Computed values

compound, space group, system, method, result
Cu2CdGeSe2S2, Pmn21, "temperature: 300, mass of: Cd, mass: 65.4", "Boltzmann equation in r²SCAN, with Cd's mass set to 65.4", "relative coherence contribution to the lattice thermal conductivity at 300 K (BTE, r2SCAN, one element's mass changed) 4.05 %; Γ_4ph/Γ_total of heat-carrying phonons at 300 K (r2SCAN, BTE, mass of one element changed) 12.1 %; phonon MFP at 50% κL accumulation at 300 K from the r2SCAN BTE with the atomic mass of one element modified 120.2 nm; κL along a at 300 K (BTE, r2SCAN, one element's mass modified) 3.70 W m⁻¹ K⁻¹; phonon thermal conductivity along the b axis at T = 300 K from r²SCAN Boltzmann transport calculations with the mass of one atomic species modified 2.83 W m⁻¹ K⁻¹; lattice thermal conductivity along the c axis at 300 K (BTE, r2SCAN, one element's mass modified) 3.69 W m⁻¹ K⁻¹"
ScNbO4(010) [P2/c]/IrF3(10-11) [R-3c] interface, -, -, r²SCAN+rVV10, work of separation W_sep 0.95 J/m²; shortest film–substrate distance 1.93 Å; interfacial dipole -1.66 eV